DFT results

Tl3I2Br (No. 71) by r2SCAN+rVV10 → energy above hull 30 meV/atom, cohesive energy 2.68 eV/atom, density 6.56 g/cm³, formation energy with spin-orbit coupling -0.687 eV/atom
LiCdMoF6 (No. 163) by r2SCAN+U → gap slope with pressure 38.1 meV/GPa, calculated gap slope with log volume -2.72 eV, calculated least direct gap slope with log volume -2.72 eV, log moment slope with log volume 0.02, hydrostatic bulk modulus 71.3 GPa